Simulation summary

Within r²SCAN+U, tetragonal CaMn2O4 [I41/a, no. 88] is found to have a minimum Mn–O interatomic distance of 1.90 Å and a minimum Ca–O interatomic distance of 2.23 Å.
tetragonal MgNi15Ge4 [P4/mmm, no. 123] was studied in r2SCAN, where its EFG tensor eigenvalue V_zz for Mg equals 0.18 ×10²¹ V/m², its Mg quadrupolar asymmetry parameter η_Q equals 0.00, its Mg quadrupolar coupling constant C_Q (absolute value) equals 0.859 MHz and its highest zero-field quadrupole resonance frequency of the Mg nuclei equals 0.258 MHz.
Within r²SCAN+rVV10, ζ-Fe2N-type W2C (010) grown on hexagonal BeO (10-10) is found to have a shortest interatomic distance across the interface of 1.93 Å and an interface dipole of 0.66 eV.
Within r²SCAN+rVV10, monoclinic Pb2PuCl8 [C2/m, no. 12] is found to have a magnetic moment of 0.4 μB per atom.
tetragonal RaMgGe [P4/nmm, no. 129] was studied in r2SCAN, where its D(E_F) with spin-orbit interaction equals 0.07 per eV per atom.
Within r²SCAN+U, triclinic CoFeV4O12 [P1, no. 1] is found to have a magnetic moment of 0.4 μB per atom.
Within r²SCAN+SOC, Zr2RhIrBi2 [Pm] is found to have a spin-splitting energy ΔE (VB) of 0.00 meV, an energy separation of the spin-split conduction bands of 0.00 meV and a CB spin-splitting coefficient α of 0.10 eV Å.
Within HSE06, rhombohedral Na3Y3PtO8 [R-3m, no. 166] is found to have a theoretical bandgap of 3.6 eV.
tetragonal Ni2B (110) grown on AlB2-type YbSi2 (11-20) was studied in r²SCAN+rVV10, where its interface separation energy equals 3.99 J/m² and its shortest interatomic distance across the interface equals 2.12 Å.
rhombohedral Ta7Mo [R-3m, no. 166] was studied in r2SCAN, where its perceptual lightness L* equals 74, its CIELAB a* equals 2, its CIE b* equals 0.00 and its C* value in CIELAB color space equals 2.
Within r²SCAN+U, Ba4Sm2Cu2O9 [P-4n2] is found to have a Cu quadrupolar coupling constant C_Q (absolute value) of 34.3 MHz and a highest zero-field quadrupole resonance frequency of the Cu nuclei of 17.2 MHz.
Within HSE06, K2B12F12·2H2O [P21/c] is found to have a theoretical bandgap of 4.0 eV.
Within r²SCAN+U, K5PuO5 [C2/c] is found to have a potassium 3p occupation number per atom of 5.9, a DOS-weighted average of E − E_VBM over occupied K 3p states of -13.48 eV, a plutonium 6d occupation number per atom of 1.7, a DOS-weighted average of E − E_VBM over occupied Pu 6d states of -2.81 eV, a plutonium 5f occupation number per atom of 4.7 and a DOS-weighted average of E − E_VBM over occupied Pu 5f states of -1.65 eV.
Within r²SCAN shifted to the HSE06 gap, triclinic Na2HgZnF8 [P-1, no. 2] is found to have a n(0) of 1.84, an electronic dielectric constant of 3.40, a real part of the complex refractive index at 589 nm of 2.19, a birefringence in the long-wavelength limit of 0.666, an optical anisotropy Δn (589 nm) of 1.425 and a photon energy at which the direct absorption coefficient reaches 1 μm⁻¹ of 1.56 eV.
Within r2SCAN, amorphous FeCoBC (atomic ratio Fe:Co:B:C = 66:8:17:9) (remark: a learned potential made the glass) is found to have a material density of 7.33 g cm⁻³.
Within r2SCAN, Na4UO5 [I4/m] is found to have a Bader volume averaged over Na sites of 8.1 Å3, a Bader volume averaged over U sites of 14.6 Å3 and a Bader volume averaged over O sites of 16.6 Å3.